First-principles data

Calculations on the (110) surface of MgInGaSnN4 (Pc) with DFT (r2SCAN) yield a surface energy per unit area of 1.5 J/m^2.
Calculations on the (100) surface of CoGeS (P21/c) (ending in Ge over Co) with DFT (r2SCAN) yield a surface energy per unit area of 1.1 J/m^2.
Calculations on the (10-12) surface of Ba3HfTa2S9 (P63/mmc) with DFT (r2SCAN) (remark: perhaps lowered by a distortion) yield a surface energy per unit area of 0.6 J/m^2.
With DFT (r2SCAN), we obtain for NaTi(CN₂)₂ (101̄1) (#166) a surface energy per unit area of 0.5 J/m^2.
Calculations on Sc₅Ni₄Si₆ (011) (#71) (NSP calculation) with DFT (PBEsol) yield a surface energy per unit area of 1.7 J/m^2.
With DFT (r2SCAN), we obtain for the (201) surface of Li2Sn3Br8 (C2/m) a surface energy per unit area of 0.1 J/m^2.
Calculations on LaIrGe (112̄0) (#194) (6.4 Å thick film) with hybrid DFT (HSE06) (remark: doubtful: it includes the strain energy of another functional's geometry) yield a surface energy per unit area of 1.4 J/m^2.
With r2SCAN+rVV10, we obtain for Fe₂Ti₂TeSe (112) (#115) (NSP calculation) a surface energy per unit area of 1.8 J/m^2.